DFT results

According to DFT (r2SCAN), NaCl-type radium oxide has a formation enthalpy of -2.53 eV atom⁻¹.

According to DFT (r2SCAN), AgFe4Ti5 in P4/mmm has a formation enthalpy of -0.16 eV atom⁻¹.

According to vdW-DF-cx, Sn2TiHfC4 in P3m1 has a formation enthalpy of 0.32 eV atom⁻¹.

According to DFT-PBEsol, InGaO3 in Cmcm has a formation enthalpy of -1.69 eV atom⁻¹.

According to r²SCAN+D3(BJ)-ATM, CsNaOsO4 in I-4 (remark: doubtful: it includes the strain energy of another functional's geometry) has a formation enthalpy of -1.46 eV atom⁻¹.

According to hybrid DFT (HSE06), Ga14Sr12O33 in I-4 has a formation enthalpy of -2.40 eV atom⁻¹.

At the r²SCAN+rVV10 level, Al(SeO3)2·2H2O in P21/c shows a formation enthalpy of -1.28 eV atom⁻¹.

At the DFT (r2SCAN) level, AuTh3C in Cmcm shows a formation enthalpy of -0.51 eV atom⁻¹.

At the DFT (r2SCAN) level, Ga2CuPtSr in P4/nmm shows a formation enthalpy of -0.65 eV atom⁻¹.

According to r²SCAN+rVV10, Lu2Br3 in C2/m has a formation enthalpy of -1.62 eV atom⁻¹.

According to DFT-PBEsol, KCsH2Br4 in I422 has a formation enthalpy of -1.16 eV atom⁻¹.

At the DFT (r2SCAN) level, SrCrRhO4 in Pnma shows a formation enthalpy of -2.11 eV atom⁻¹.

At the DFT (r2SCAN) level, LiZrCo4 in F-43m shows a formation enthalpy of -0.09 eV atom⁻¹.

According to DFT (r2SCAN), HgLaNaF6 in P3 has a formation enthalpy of -3.20 eV atom⁻¹.

At the DFT (r2SCAN) level, AgCo5S8 in F-43m shows a formation enthalpy of -0.46 eV atom⁻¹.

At the DFT (r2SCAN) level, a randomly mixed alloy of Y0.75Lu1.25O3 in Ia-3 shows a formation enthalpy of -3.86 eV atom⁻¹.

At the DFT-PBEsol level, ZnMgHg2Se4 in Aem2 shows a formation enthalpy of -0.56 eV atom⁻¹.

At the RPA@r²SCAN level, Al6N5As in R3 shows a formation enthalpy of -1.21 eV atom⁻¹.

According to r²SCAN+rVV10, PaCsCl6 in F-43m has a formation enthalpy of -2.28 eV atom⁻¹.

According to DFT-PBEsol, Zn2Mg2SSe3 in P3m1 has a formation enthalpy of -0.95 eV atom⁻¹.

According to DFT (r2SCAN), Ho4HfIr5 in P4/mmm has a formation enthalpy of -0.98 eV atom⁻¹.

According to SevenNet-l3i5 (machine-learned potential), TiTe in Pnma has a formation enthalpy of -0.69 eV atom⁻¹.

According to DFT (r2SCAN), Th(TeO3)2 (thorium tellurite) in P2_1/c has a formation enthalpy of -2.13 eV atom⁻¹.

According to DFT (r2SCAN), Hf6P2N in C2/m has a formation enthalpy of -1.18 eV atom⁻¹.